Calculated properties

With r2SCAN+rVV10, we obtain for P63/mmc RhTe(10-10) on Fd-3m Si(100) a shortest nearest-neighbor distance across the interface of 2.35 angstrom.
With r2SCAN+rVV10, we obtain for TiSb2(110) on top of LaOF(001) a shortest nearest-neighbor distance across the interface of 2.05 angstrom and an interface dipole Δ of 1.12 eV.
With r2SCAN+rVV10, we obtain for Co2Si(001) on top of SiC(110) (F-43m) a shortest nearest-neighbor distance across the interface of 1.89 angstrom and an interface dipole Δ of -0.600 eV.
Calculations on α-W(100) on top of Bi4Si3O12(100) with r2SCAN+rVV10 yield a shortest nearest-neighbor distance across the interface of 1.89 angstrom and an interface dipole Δ of -0.490 eV.
With r2SCAN+rVV10, we obtain for CoSn(10-10) on top of KCuO2(110) a shortest nearest-neighbor distance across the interface of 2.25 angstrom and an interface dipole Δ of 1.56 eV.
Calculations on FeAl6(111) on top of AlF3(01-12) with r2SCAN+rVV10 yield a shortest nearest-neighbor distance across the interface of 1.77 angstrom and an interface dipole Δ of -0.946 eV.
Calculations on NbAu2(10-10) on top of SrMg2N2(10-11), fit 3 with r2SCAN+rVV10 yield a shortest nearest-neighbor distance across the interface of 1.95 angstrom and an interface dipole Δ of 3.17 eV.
Calculations on NiS(10-11) on top of YOF(0001) with r2SCAN+rVV10 yield a shortest nearest-neighbor distance across the interface of 2.02 angstrom.
Calculations on LaRh2(110) on top of InAs(110) with r2SCAN+rVV10 yield a shortest nearest-neighbor distance across the interface of 2.35 angstrom and an interface dipole Δ of -0.69 eV.
With r2SCAN+rVV10, we obtain for Pd2B(010) on top of PtO2(110) a shortest nearest-neighbor distance across the interface of 1.36 angstrom and an interface dipole Δ of -2.53 eV.
With r2SCAN+rVV10, we obtain for Rh(110) on top of GaSb(110), fit 2 a shortest nearest-neighbor distance across the interface of 2.51 angstrom and an interface dipole Δ of 0.142 eV.
With r2SCAN+rVV10, we obtain for Tm(10-10) on top of LiH(100) a shortest nearest-neighbor distance across the interface of 2.36 angstrom and an interface dipole Δ of 1.39 eV.
Calculations on TaN(11-20) (P-62m) on top of AlSb(100) with r2SCAN+rVV10 yield a shortest nearest-neighbor distance across the interface of 1.89 angstrom.
With r2SCAN+rVV10, we obtain for YPd3(100) on top of InS(100) a shortest nearest-neighbor distance across the interface of 2.39 angstrom and an interface dipole Δ of -1.67 eV.
Calculations on Fd-3m LiGa(110) on Pnma CaTiO3(100) with r2SCAN+rVV10 yield a shortest nearest-neighbor distance across the interface of 1.80 angstrom and an interface dipole Δ of 0.16 eV.
With r2SCAN+rVV10, we obtain for ZrSiS(001) on top of CaMoO4(001) a shortest nearest-neighbor distance across the interface of 2.27 angstrom and an interface dipole Δ of 0.60 eV.
With r2SCAN+rVV10, we obtain for Tl(10-10) on top of Ag2GeO3(010) a shortest nearest-neighbor distance across the interface of 2.42 angstrom and an interface dipole Δ of -1.75 eV.
Calculations on I4/mcm Ta2Ni(110) on I41/amd ZrSiO4(110) with r2SCAN+rVV10 yield a shortest nearest-neighbor distance across the interface of 2.07 angstrom and an interface dipole Δ of -0.338 eV.
Calculations on Zr9S2(001) on top of polar orthorhombic ZrO2(100) with r2SCAN+rVV10 yield a shortest nearest-neighbor distance across the interface of 2.14 angstrom and an interface dipole Δ of -0.73 eV.
Calculations on YRh2(100) on top of cubic ZnS(100), fit 2 with r2SCAN+rVV10 yield a shortest nearest-neighbor distance across the interface of 2.40 angstrom and an interface dipole Δ of -2.99 eV.
Calculations on Cu(100) on top of Cu2HgGeS4(001) with r2SCAN+rVV10 yield a shortest nearest-neighbor distance across the interface of 2.39 angstrom and an interface dipole Δ of 0.303 eV.
Calculations on Sr(10-10) on top of Sr3GeO(010) with r2SCAN+rVV10 yield a shortest nearest-neighbor distance across the interface of 2.31 angstrom and an interface dipole Δ of 0.628 eV.
Calculations on Zr(10-11) on top of VFeSb(110) with r2SCAN+rVV10 yield a shortest nearest-neighbor distance across the interface of 2.48 angstrom and an interface dipole Δ of -0.21 eV.
Calculations on SiO2(001) (I-42d) on top of Sc2O3(100), fit 2 with r2SCAN+rVV10 yield a shortest nearest-neighbor distance across the interface of 1.61 angstrom.